Calculated properties

Within r²SCAN, Sc3MgRu2 (space group P4/mmm) is found to have a color coordinate L* of 74, a colour parameter a* of 1, a b* value of 2 and a chroma in the CIE L*a*b* colour space of 3.
BaGe5 (space group Imma, orthorhombic) was studied in r²SCAN, where its spectral reflectance R(λ) at 450 nm equals 61 %, its spectral reflectance R(λ) at 550 nm equals 57 %, its spectral reflectance R(λ) at 633 nm equals 57 % and its spectral reflectance R(λ) at 650 nm equals 57 %.
ZnCr5S8 (space group I-4m2, tetragonal) was studied in r²SCAN, where its K0 equals 93 GPa.
Ag4Cl2IBr (space group Aem2) was studied in GFN1-xTB (tight binding), where its K0 equals 39 GPa.
C13H17ClN2O (space group P-1, triclinic) was studied in r2SCAN+rVV10, where its first-order pressure coefficient of the electronic gap equals -44.2 meV/GPa, its computed volume deformation potential of the band gap aV equals 0.56 eV, its computed volume deformation potential of the minimum direct band gap equals 0.59 eV and its bulk modulus (K) equals 12.7 GPa.
Electron transport in InGa3N4 (space group P3m1, trigonal) was studied in HSE06 + spin-orbit coupling, where its thermoelectric power at 900 K and a carrier density of 1e+18 cm⁻³ equals -416 uV/K, its thermoelectric power at 900 K and a carrier density of 1e+19 cm⁻³ equals -225 uV/K and its thermoelectric power at 900 K and a carrier density of 1e+20 cm⁻³ equals -81 uV/K.
S_Sn in KSnPS4 (space group P2_1/c, monoclinic) was studied in r2SCAN with HSE06 band edges (remark: further charges may be stable), where its charge-state transition level (0/2-) referenced to the VBM equals 1.04 eV and its charge-state transition level (0/2-) under the CBM equals 1.51 eV.
Interstitial Co in zinc-blende GaAs (space group F-43m) was studied in r2SCAN with HSE06 band edges (remark: further charges may be stable), where its unpaired electron number in the q = +1 state equals 2.
Within PBEsol, In5P2AsSb2 (space group Imm2, orthorhombic) is found to have a K0 of 53 GPa.
Ba3NbP3O (space group Pnma, orthorhombic) was studied in r2SCAN+rVV10, where its n(O 2p) per atom summed over filled states equals 4.9 and its centroid of the occupied O 2p PDOS (E_VBM = 0) equals -4.38 eV.
CuMnHfSe4 (space group Imma) was studied in r²SCAN (remark: without LO-TO splitting), where its highest-frequency Γ mode without LO–TO splitting equals 235 cm⁻¹.
Within r2SCAN+rVV10, ScSb3S6 (space group P2_1/m, monoclinic) is found to have a K0 of 35 GPa.